SnHfS3 (Pnma) by r2SCAN + spin-orbit coupling (remark: The undoped crystal's own electrons and holes change the coefficient by 10 μV/K or more up to 10¹⁸ per cm³ at 900 K, and the second set's often at heavier doping and lower temperature too. Those values hang on the gap, and on giving electrons and holes the same relaxation time. r2SCAN usually makes a gap too narrow. HSE06 gives these bands a gap of 1.67 eV) → S_undoped(600 K) -146 μV K⁻¹, S_undoped(900 K) -166 μV K⁻¹
MoW3Te6Se2 (P3m1) by HSE06 + spin-orbit coupling → S_undoped(300 K) -106 μV K⁻¹, S_undoped(600 K) -72 μV K⁻¹, S_undoped(900 K) -71 μV K⁻¹
AuYSrTe3 (P21/m) by r2SCAN + spin-orbit coupling (remark: The undoped crystal's own electrons and holes change the coefficient by 10 μV/K or more up to 10¹⁸ per cm³ at 600 K and up to 10¹⁹ at 900 K, and the second set's often at heavier doping and lower temperature too. Those values hang on the gap, and on giving electrons and holes the same relaxation time. r2SCAN usually makes a gap too narrow. HSE06 gives these bands a gap of 0.79 eV) → S_undoped(300 K) 13 μV K⁻¹, S_undoped(600 K) -38 μV K⁻¹, S_undoped(900 K) -63 μV K⁻¹
Ta2MgN4 (Cmcm) by HSE06 + spin-orbit coupling → S_undoped(900 K) -82 μV K⁻¹